{"formula": "ThB2O5", "sg": "C2/c", "xc": "r2SCAN meta-GGA", "effective mass of holes in the [101] direction [mₑ]": 0.62, "hole effective mass along the b axis [mₑ]": 2.6, "hole mass along an axis tilted 6° from [10−1] [mₑ]": 6.7}
{"formula": "TiAlScO5", "sg": "Amm2, no. 38", "xc": "r2SCAN meta-GGA", "magnetic moment [μB per atom]": 0.00}
{"formula": "In3Mg8", "sg": "C2/m, no. 12", "xc": "r2SCAN meta-GGA", "spectral width of the hyperbolic regime [eV]": 0.00, "absorptive part ε2 of the interband dielectric function averaged from 800 to 2500 nm": 61}
{"formula": "potassium calcium fluoride", "sg": "Pnma, no. 62", "xc": "r2SCAN meta-GGA", "electron DOS mass mde [mₑ]": 0.57, "CB effective density of states at 300 K [per cm³]": 1.1e+19, "energy of the next conduction band above the lowest one [eV]": 1.75, "hole eff. mass [mₑ]": 17, "density-of-states mass md* for holes [mₑ]": 31, "effective density of states in the valence band at 300 K [per cm³]": 4.3e+21}
{"formula": "C5H5Cl3Zr", "sg": "P21/m, no. 11", "case": "P = 1.5 GPa", "xc": "r²SCAN+D3(BJ)", "volume per atom [Å³ per atom]": 13.4}
{"formula": "Mn3B4", "sg": "Immm", "case": "(011) surface, ending in Mn over B", "xc": "r2SCAN meta-GGA", "workfunction [eV]": 3.90}
{"formula": "bismuth(III) sulfide", "sg": "R-3m, no. 166", "xc": "r²SCAN+rVV10", "E_exfol [meV/Å^2]": 17.2, "exfoliation energy [meV per atom]": 48, "ionization potential of the 2D sheet [eV]": 6.65}
{"formula": "RuNb2B2", "sg": "Immm, no. 71", "case": "99Ru nuclear gamma resonance (NGR) spectrum", "xc": "r2SCAN meta-GGA", "Ru isomer shift relative to Ru metal [mm/s]": -0.02, "e²qQ for Ru [mm/s]": 0.86, "Vzz at the Ru nucleus [×10²¹ V/m²]": 11.1, "asymmetry parameter of the electric field gradient at Ru": 0.09}
{"formula": "Li3V2F8", "sg": "P21/c", "xc": "r²SCAN+U", "plasma frequency [eV]": 0.36, "vF,rms [×10⁵ m/s]": 0.48, "λ × ρ0 [×10⁻¹⁶ Ω m²]": 194, "lowest plasma frequency ωp [eV]": 0.06, "maximum Drude plasma frequency [eV]": 0.55, "resistivity–mean free path product along the best axis [×10⁻¹⁶ Ω m²]": 87.0}
{"formula": "LaLiO2", "sg": "P21/c, no. 14", "case": "evaluated at temperature T = 300 K", "xc": "r2SCAN meta-GGA", "upper cut-off frequency enclosing 50% of the integrated spectral thermal conductivity κ(ω) [cm-1]": 53, "upper cut-off frequency enclosing 90% of the integrated spectral thermal conductivity κ(ω) [cm-1]": 271}
{"formula": "Ba2HfTiN4", "sg": "P4mm", "xc": "r2SCAN meta-GGA", "2p orbital population per N atom (occupied states)": 4.3, "VBM-referenced center of mass of the occupied N 2p partial DOS [eV]": -1.97}
{"formula": "PdMn2Cl8", "sg": "C2/m, no. 12", "xc": "r²SCAN+U+rVV10", "ΔE to next VB (same spin) [eV]": 0.00}
{"formula": "MgZn3S4", "sg": "P-43m", "xc": "r2SCAN meta-GGA", "wavenumber of the most intense Raman band [cm-1]": 108, "percentage of the total Raman spectral area in the strongest line": 55, "Raman scattering efficiency S of the strongest mode [×10⁻⁹ per cm per sr]": 28, "Raman scattering efficiency dS/dΩ summed over all modes [×10⁻⁹ per cm per sr]": 51, "isotropic average of the electronic dielectric tensor": 4.97}
{"formula": "MnCu2GeSe4", "sg": "I-42m, no. 121", "xc": "r2SCAN meta-GGA", "dE_g/dP [meV/GPa]": 43.5, "calculated ∂Eg/∂(ln V) [eV]": -2.81, "calculated V(∂Eg^dir/∂V) [eV]": -2.81, "d ln μ/d ln V of the magnetic moment μ": 0.10, "bulk modulus [GPa]": 64.6}
{"formula": "rhenium trioxide", "sg": "P4/mmm, no. 123", "expt.": "ReO3 (cubic, Pm-3m): density = 7.424 g/cm³ (293 K, X-ray density)", "xc": "r2SCAN meta-GGA", "mass per unit volume [g/cc]": 7.397, "mean nearest-neighbour distance [Å]": 1.873, "lattice parameter a [Å]": 3.745, "cell length c [Å]": 3.748, "shortest Re nearest-neighbor distance [Å]": 1.873}
{"formula": "P-62m TaN (11-20)/Fm-3m NaBr (100) interface", "xc": "r²SCAN+rVV10", "minimum atom–atom distance between film and substrate [Å]": 3.32}
{"formula": "CrGa5Mn4Ag5Te15", "sg": "Cm, no. 8", "case": "temperature: 300", "xc": "Boltzmann equation in r²SCAN", "average frequency-normalised phonon broadening at 300 K at the r2SCAN level [%]": 2.6}
{"formula": "Sr6Sn2NS", "sg": "Fm-3m", "xc": "r²SCAN+rVV10", "volume per atom [Å³ per atom]": 31.5}
{"formula": "VCrMnGe", "sg": "F-43m", "xc": "r2SCAN meta-GGA", "shear elastic modulus [GPa]": 94.7, "tensile modulus [GPa]": 244, "ν": 0.29, "mass per unit volume [g/cc]": 7.74, "bulk modulus [GPa]": 190, "A^U": 0.92}
{"formula": "CaNiAuSi2", "sg": "I-4m2", "xc": "r2SCAN meta-GGA", "elastic stiffness C11 [GPa]": 181, "elastic stiffness C12 [GPa]": 56.0, "elastic stiffness C13 [GPa]": 85.5, "elastic stiffness C33 [GPa]": 198, "elastic stiffness C44 [GPa]": 56.3, "elastic stiffness C66 [GPa]": 30.4}
{"formula": "RhNb2Zr2", "sg": "I4/mmm, no. 139", "case": "start: PBEsol", "xc": "G₀W₀@PBEsol", "PBEsol+G0W0 quasiparticle lifetime of electrons 2 eV above the Fermi level [fs]": 6.0, "electron inelastic mean free path at 2 eV (G0W0 on top of PBEsol) [nm]": 2.0, "hole lifetime at 2 eV (G0W0 on PBEsol) [fs]": 4.0, "hole IMFP at 2 eV from PBEsol-based G0W0 [nm]": 1.1, "electron inelastic mean free path at 5 eV (G0W0 on top of PBEsol) [nm]": 0.5}
{"formula": "galena (lead(II) sulfide)", "sg": "Fm-3m, no. 225", "expt.": "density = 7.596 g/cm³ (300 K), cohesive energy = 574.2 kJ/mol (standard enthalpy of atomisation at 298 K)", "xc": "r²SCAN+rVV10", "mass per unit volume [g/cc]": 7.58, "cohesive energy of the solid [eV per atom]": 3.76}
{"formula": "anticotunnite lithia", "case": "P = 16 GPa", "expt.": "Li2O (cubic, Fm-3m) at ambient pressure: refractive index = 1.644 (at 589 nm, 298 K)", "xc": "HSE06+BSE", "electron–hole binding energy of the lowest direct excitonic state [eV]": 1.177, "lowest optically allowed excitonic transition energy [eV]": 7.935, "refractive index n at 589 nm with electron-hole interaction": 1.773}
{"formula": "HfZrPt2Cu2In2", "sg": "P-4m2", "xc": "r2SCAN meta-GGA", "imaginary part of the interband dielectric function at 0.5 eV": 0.42, "imaginary part of the interband dielectric function at 0.75 eV": 0.49, "imaginary part of the interband dielectric function at 1 eV": 16, "imaginary part of the interband dielectric function at 1.25 eV": 43, "imaginary part of the interband dielectric function at 1.5 eV": 34, "imaginary part of the interband dielectric function at 2 eV": 15}
{"formula": "TaNbSi2C4", "sg": "P3m1, no. 156", "xc": "BEEF-vdW", "calculated band-gap energy [eV]": 0.00}
{"formula": "TlK", "sg": "Cmce, no. 64", "xc": "r2SCAN meta-GGA", "3p orbital population per K atom (occupied states)": 6.0, "VBM-referenced center of mass of the occupied K 3p partial DOS [eV]": -15.64, "6s orbital population per Tl atom (occupied states)": 1.5, "VBM-referenced center of mass of the occupied Tl 6s partial DOS [eV]": -5.80, "6p orbital population per Tl atom (occupied states)": 2.1, "VBM-referenced center of mass of the occupied Tl 6p partial DOS [eV]": -1.44}
{"formula": "In4CdP4Se", "sg": "R3m, no. 160", "case": "evaluated at temperature T = 600 K", "xc": "r²SCAN+rVV10", "phonon frequency below which 50% of the heat is carried for a grain size of 100 nm [cm-1]": 65, "phonon frequency below which 90% of the heat is carried for a grain size of 100 nm [cm-1]": 112}
{"formula": "NbFe2Sr3O9", "sg": "P-3m1, no. 164", "xc": "r²SCAN+U", "ε1 at 633 nm": 3.9, "imaginary part of the dielectric function at 633 nm": 1.4}
{"formula": "Zn6PdIr", "sg": "Pmm2, no. 25", "xc": "r2SCAN meta-GGA", "absorption cross section per particle volume (C_abs/V) for a small sphere immersed in water, 400 to 700 nm [μm²/μm³]": 19, "absorption cross section per particle volume (C_abs/V) for a small sphere immersed in water, 700 to 1350 nm [μm²/μm³]": 4.4}
{"formula": "Sn2Cu2Ca3P4", "sg": "P-3m1, no. 164", "xc": "r²SCAN+rVV10", "L* (CIELAB colour)": 72, "CIELAB a*": -2, "CIE b*": -4, "chroma C*": 4}
{"formula": "CaLiGe2", "sg": "Pnma, no. 62", "xc": "r2SCAN meta-GGA", "absorptive part ε2 of the interband dielectric function averaged from 800 to 2500 nm": 13}
{"formula": "CoCu2SiSe2Te2", "sg": "C2, no. 5", "xc": "HSE06 hybrid DFT", "remark": "not the ground state; doubtful: it includes the strain energy of another functional's geometry", "formation energy from the elements [eV per atom]": -0.39}